Crystal; Symmetry; Theory; Result
Cd2Hg2SSeTe2; Amm2; DFT (PBEsol); "volume of the unit cell 486.5 Å³; number of atoms in the cell 16; volume per atom 30.40 Å³"
NbNi3; #59; DFT (r2SCAN); cell volume (Z = 2) 96.24 Å³
C12H20N4O2; P-1; r²SCAN+rVV10; "conventional cell volume 605.7 Å³; number of atoms in the cell 76"
grattarolaite (Fe3O3(PO4)); R3m; r²SCAN+U; conventional cell volume (hexagonal axes, 33 atoms) 383.8 Å³
CoCu; #187; DFT (PBEsol); "unit cell volume 21.73 Å³; number of formula units Z 1; volume per atom 10.86 Å³"
face-centered cubic columbium; -; GFN1-xTB (tight binding); "volume of the unit cell 76.55 Å³; number of atoms in the cell 4"
SrPtCuZn; R3m; HISS+SOC; "unit cell volume (hexagonal axes) 262.3 Å³; number of formula units Z 3"
TiTaRu2; P4/mmm; MACE-MPA-0 (machine-learned potential); "cell volume V 60.62 Å³; number of formula units Z 1; volume per atom 15.15 Å³"
RhPd2; #139; DFT (r2SCAN); "cell volume 88.44 Å³; number of formula units Z 2; volume per atom 14.74 Å³"
NaLiZnSe2; P3m1; hybrid DFT (HSE06); "cell volume V 105.7 Å³; number of atoms in the cell 5"
Sc3CoPd2Ag3Zn3; #44; DFT (PBEsol); "unit cell volume 377.8 Å³; number of formula units Z 2"
Y3Ir7Zn2; #166; DFT (r2SCAN); "unit-cell volume (hexagonal axes, Z = 3) 622.1 Å³; volume per atom 17.28 Å³"
alpha-trilithium nitride; -; r²SCAN0; "volume of the conventional unit cell 42.68 Å³; number of formula units Z 1"
MgLaAu4Zn2; #166; DFT (PBEsol); "cell volume (hexagonal axes) 456.4 Å³; number of formula units Z 3"
ZnHgS2; #115; r²SCAN+D4; "cell volume V 89.33 Å³; number of formula units Z 1"
IrRu7; #225; GFN1-xTB (tight binding); "cell volume V (Z = 4) 452.6 Å³; volume per atom 14.14 Å³"
Fr2P3; #69; r²SCAN+rVV10; "unit-cell volume 1468 Å³; number of atoms in the cell 40"
BaCaCl4; #11; r²SCAN+rVV10; "unit cell volume 315.2 Å³; number of formula units Z 2"
LaNi12B6; #166; DFT (PBEsol); "cell volume (hexagonal axes) 569.0 Å³; number of formula units Z 3"
CdZnSeTe; Pmm2; DFT (LDA); "unit cell volume 107.0 Å³; number of formula units Z 1"
Sr2FeTeO6; #225; SevenNet-l3i5 (machine-learned potential); "volume of the unit cell (40 atoms) 534.9 Å³; volume per atom 13.37 Å³"
Lu2MoO6; #150; DFT (r2SCAN); "volume of the conventional unit cell 344.5 Å³; number of atoms in the cell 27"
MgNiO2; #123; hybrid DFT (HSE06); unit cell volume (Z = 1) 36.86 Å³
Mg3Sb2As4; P-43m; rVV10; "volume of the unit cell (9 atoms) 264.1 Å³; volume per atom 29.35 Å³"
Hf2BiAs; #166; DFT (LDA); "unit cell volume (hexagonal axes) 258.8 Å³; number of atoms in the cell 12"
CdBi2Te2Se2; #5; DFT (r2SCAN); unit cell volume (Z = 2) 450.1 Å³
NbFe2; #139; PET-OMat-S (machine-learned potential); volume of the conventional unit cell (Z = 2) 82.42 Å³
CuMn6AsTe5; Amm2; DFT (r2SCAN); unit cell volume (Z = 2) 586.3 Å³
Ca3LaV4O12; #204; DFT (r2SCAN); "cell volume 439.2 Å³; number of formula units Z 2"
Cd7SSe5Te; #160; DFT (r2SCAN); unit cell volume (hexagonal axes, Z = 3) 980.3 Å³
Sr2IrPt; R3m; DFT (r2SCAN); conventional cell volume (hexagonal axes, 12 atoms) 409.7 Å³
Hg2SO4; P2/c; r²SCANh; "unit cell volume (14 atoms) 235.3 Å³; volume per atom 16.81 Å³"